Simulation summary

Calculations on GaCu₂Pt₈ (#12) with r²SCAN yield a gallium 4p occupation number per atom of 2.2 and a gallium 4p band centre (filled states only, Fermi level at zero) of -4.99 eV.
With r2SCAN+rVV10, we obtain for K2PtCl6-type TcCs₂Cl₆ a cesium 5p occupation number per atom of 6.0, a VBM-referenced center of mass of the occupied Cs 5p partial DOS of -6.23 eV, a technetium 4d occupation number per atom of 5.1, a VBM-referenced center of mass of the occupied Tc 4d partial DOS of -2.73 eV, a chlorine 3p occupation number per atom of 5.5 and a VBM-referenced center of mass of the occupied Cl 3p partial DOS of -1.95 eV.
Calculations on BiPd₃Sr₂Sb₄ (#115) with r2SCAN+rVV10 yield an antimony 5s occupation number per atom of 1.7, an antimony 5s band centre (filled states only, Fermi level at zero) of -9.54 eV, an antimony 5p occupation number per atom of 3.7 and an antimony 5p band centre (filled states only, Fermi level at zero) of -3.18 eV.
Calculations on LiPb2BrCl4 (C2/m) with r2SCAN+rVV10 yield a lead 6s occupation number per atom of 2.0, a VBM-referenced center of mass of the occupied Pb 6s partial DOS of -6.22 eV, a lead 6p occupation number per atom of 1.3, a bromine 4p occupation number per atom of 5.4, a VBM-referenced center of mass of the occupied Br 4p partial DOS of -1.30 eV and a chlorine 3p occupation number per atom of 5.5.